Computed values

Au₃AgPt₂ in Cmcm, No. 63, (001) face, slab: large / r2SCAN meta-GGA / DFT-r2SCAN adsorption energy of atomic oxygen: 1.40 eV / OH adsorption energy (r2SCAN): 0.52 eV / r2SCAN adsorption energy of O relative to that of OH: 0.88 eV